Simulation summary

Compound	Symmetry	Case	Method	Remark	Thermopower at 900 K for a doping level of 1e+18 cm⁻³ [uV/K]	Thermopower at 900 K for a doping level of 1e+19 cm⁻³ [uV/K]	Thermopower at 900 K for a doping level of 1e+20 cm⁻³ [uV/K]	Thermopower at 900 K for a doping level of 1e+21 cm⁻³ [uV/K]
γ-CaSO4	P6_222, #180	mobile holes (h⁺)	HSE06 + SOC	-	806	608	410	216
orthorhombic TiCaN2	Pmmn, #59	mobile holes (h⁺)	r2SCAN + SOC	The undoped crystal's own electrons and holes change the coefficient by 10 μV/K or more up to 10¹⁸ per cm³ at 900 K, and the second set's often at heavier doping and lower temperature too. Those values hang on the gap, and on giving electrons and holes the same relaxation time. r2SCAN usually makes a gap too narrow. HSE06 gives these bands a gap of 1.84 eV	642	475	285	132
Mg2HfZrN4	P2/m	holes	r2SCAN + SOC	-	762	565	368	181
Ba2Mg2As3	C2/m	holes	HSE06 + SOC	-	303	410	220	35
rhombohedral HoRbS2	R-3m, #166	mobile electrons	HSE06	-	-671	-473	-278	-112
monoclinic RuFeTe4	P2/m, #10	mobile electrons	r2SCAN + SOC	The undoped crystal's own electrons and holes change the coefficient by 10 μV/K or more up to 10¹⁹ per cm³ at 600 K and up to 10²⁰ at 900 K, and the second set's often at heavier doping and lower temperature too. Those values, of which some even have their sign reversed, hang on the gap, and on giving electrons and holes the same relaxation time. r2SCAN usually makes a gap too narrow	34	-55	-343	-209
monoclinic (NH4)2SrFe(CN)6	P2_1/c, #14	mobile holes (h⁺)	r2SCAN + SOC	The holes are so heavy that they may hop rather than move in bands, which the calculation assumes	841	642	444	244
rhombohedral ordered Hg0.5Cd0.5O	R-3m, #166	mobile holes (h⁺)	r2SCAN + SOC	The undoped crystal's own electrons and holes change the coefficient by 10 μV/K or more up to 10¹⁹ per cm³ at 900 K, and the second set's often at heavier doping and lower temperature too. Those values hang on the gap, and on giving electrons and holes the same relaxation time. r2SCAN usually makes a gap too narrow. HSE06 gives these bands a gap of 1.96 eV	277	630	444	247